* Ca3BiP [Pmmn]: r2SCAN+rVV10 Ca–P nearest-neighbor distance 2.89 Å, Ca–Bi nearest-neighbor distance 3.07 Å
* orthorhombic AuPd₃La₄ [Pmm2, #25]: r²SCAN La–Pd nearest-neighbor distance 3.04 Å, Pd–Au nearest-neighbor distance 3.05 Å
* tetragonal Rh₅LaSrAs₂ [P4/mmm, #123]: r²SCAN Rh–As nearest-neighbor distance 2.37 Å, La–Rh nearest-neighbor distance 2.99 Å, first-neighbor distance r(Rh–Rh) 2.99 Å, Sr–Rh nearest-neighbor distance 3.29 Å
* triclinic C₄H₁₀N₄O₂ [P1̄, #2]: r2SCAN+rVV10 H–N nearest-neighbor distance 1.01 Å, C–H nearest-neighbor distance 1.09 Å, C–O nearest-neighbor distance 1.25 Å
* quadruple perovskite V₄Pd₃CaO₁₂: r²SCAN V–O nearest-neighbor distance 1.94 Å, Pd–O nearest-neighbor distance 2.04 Å, Ca–O nearest-neighbor distance 2.56 Å
* cubic SnInAg₄ [F4̄3m, #216]: r²SCAN first-neighbor distance r(Ag–Ag) 2.77 Å, Ag–In nearest-neighbor distance 3.26 Å, Ag–Sn nearest-neighbor distance 3.26 Å
* monoclinic Pd₄Ca₄As₃ [C2/c, #15]: r²SCAN Pd–As nearest-neighbor distance 2.49 Å, Ca–Pd nearest-neighbor distance 2.95 Å, Ca–As nearest-neighbor distance 2.98 Å
* tetragonal Co₁₄La₂B [P4₂/mnm, #136]: r²SCAN Co–B nearest-neighbor distance 2.04 Å, first-neighbor distance r(Co–Co) 2.34 Å, La–B nearest-neighbor distance 2.86 Å, La–Co nearest-neighbor distance 3.01 Å
* cubic PtRhMnSc [F4̄3m, #216]: r²SCAN Mn–Rh nearest-neighbor distance 2.74 Å, Sc–Pt nearest-neighbor distance 2.74 Å, Sc–Rh nearest-neighbor distance 2.74 Å
* monoclinic V₄TiMnO₁₂ [C2, #5]: r2SCAN+U V–O nearest-neighbor distance 1.68 Å, Ti–O nearest-neighbor distance 1.90 Å, Mn–O nearest-neighbor distance 2.12 Å
* melilite-type CoBa₂Ge₂O₇: r2SCAN+U Ge–O nearest-neighbor distance 1.72 Å, Co–O nearest-neighbor distance 1.98 Å, Ba–O nearest-neighbor distance 2.68 Å
* orthorhombic AlGa₂Sr₆ [Immm, #71]: r²SCAN first-neighbor distance r(Ga–Ga) 2.49 Å, Sr–Ga nearest-neighbor distance 3.27 Å, Sr–Al nearest-neighbor distance 3.51 Å
* monoclinic Bi₅In₂Ba₅ [C2/m, #12]: r2SCAN+rVV10 In–Bi nearest-neighbor distance 2.94 Å, first-neighbor distance r(Bi–Bi) 3.27 Å, Ba–In nearest-neighbor distance 3.43 Å, Ba–Bi nearest-neighbor distance 3.62 Å
* triclinic C₈H₁₁N₅O₄ [P1̄, #2]: r2SCAN+rVV10 H–N nearest-neighbor distance 1.01 Å, H–O nearest-neighbor distance 1.05 Å, C–H nearest-neighbor distance 1.08 Å, C–O nearest-neighbor distance 1.23 Å, C–N nearest-neighbor distance 1.31 Å
* triclinic MoCr₁₄O₂₄ [P1̄, #2]: r2SCAN+U Mo–O nearest-neighbor distance 1.88 Å, Cr–O nearest-neighbor distance 1.89 Å
* monoclinic TmNa₃Br₆ [C2, #5]: r2SCAN+rVV10 Tm–Br nearest-neighbor distance 2.75 Å, Na–Br nearest-neighbor distance 2.91 Å
* orthorhombic PdRh₂W [Pmmn, #59]: r²SCAN Rh–Pd nearest-neighbor distance 2.68 Å, W–Rh nearest-neighbor distance 2.68 Å
* triclinic C₈H₁₅ClFNO₄ [P1̄, #2]: r2SCAN+rVV10 H–N nearest-neighbor distance 1.03 Å, C–H nearest-neighbor distance 1.08 Å, C–O nearest-neighbor distance 1.21 Å, C–F nearest-neighbor distance 1.39 Å, H–Cl nearest-neighbor distance 2.18 Å
* trigonal MgAs₂O₆ [P3̄1m, #162]: r²SCAN As–O nearest-neighbor distance 1.83 Å, Mg–O nearest-neighbor distance 2.14 Å
* AgNbS2 [P63/mmc]: r²SCAN Ag–S nearest-neighbor distance 2.39 Å, Nb–S nearest-neighbor distance 2.48 Å
* orthorhombic IrSc₂YO₈ [Cmmm, #65]: r²SCAN Ir–O nearest-neighbor distance 1.90 Å, Sc–O nearest-neighbor distance 2.01 Å, Y–O nearest-neighbor distance 2.15 Å
* orthorhombic Zn₅Au₇Y [Imm2, #44]: r²SCAN first-neighbor distance r(Zn–Zn) 2.60 Å, Au–Zn nearest-neighbor distance 2.62 Å, Y–Au nearest-neighbor distance 3.02 Å
* tetragonal AlZn₂Rh [I4/mmm, #139]: r²SCAN Rh–Al nearest-neighbor distance 2.57 Å, first-neighbor distance r(Zn–Zn) 2.57 Å
* triclinic GaTeSe₂ [P1, #1]: r2SCAN+rVV10 Ga–Se nearest-neighbor distance 2.38 Å, Te–Se nearest-neighbor distance 2.57 Å
* monoclinic CoZnP₂O₇ [P2₁/c, #14]: r2SCAN+U P–O nearest-neighbor distance 1.50 Å, Zn–O nearest-neighbor distance 1.95 Å, Co–O nearest-neighbor distance 2.06 Å
* monoclinic AuPd₂Y₃ [P2₁/m, #11]: r²SCAN Y–Pd nearest-neighbor distance 2.90 Å, Pd–Au nearest-neighbor distance 2.92 Å, first-neighbor distance r(Pd–Pd) 2.92 Å, Y–Au nearest-neighbor distance 2.95 Å
* orthorhombic NiAg₂I₄ [Fmm2, #42]: r2SCAN+U+rVV10 Ni–I nearest-neighbor distance 2.58 Å, Ag–I nearest-neighbor distance 2.81 Å
* orthorhombic Ga₂Sr₅As₆ [Pbam, #55]: r2SCAN+rVV10 Ga–As nearest-neighbor distance 2.48 Å, first-neighbor distance r(As–As) 2.50 Å, Sr–As nearest-neighbor distance 3.11 Å
* trigonal SnSb₂Te₃ [P3̄m1, #164]: r2SCAN+rVV10 first-neighbor distance r(Sb–Sb) 2.90 Å, Sn–Te nearest-neighbor distance 2.98 Å, Sb–Te nearest-neighbor distance 3.01 Å
* NdP3O9 [C2221]: r²SCAN P–O nearest-neighbor distance 1.48 Å, Nd–O nearest-neighbor distance 2.38 Å
* orthorhombic BiYSiO₅ [Pbca, #61]: r²SCAN Si–O nearest-neighbor distance 1.62 Å, Bi–O nearest-neighbor distance 2.15 Å, Y–O nearest-neighbor distance 2.29 Å
* monoclinic CuNi₂Ba₈ [C2/m, #12]: r²SCAN Ba–Ni nearest-neighbor distance 2.99 Å, Ba–Cu nearest-neighbor distance 3.13 Å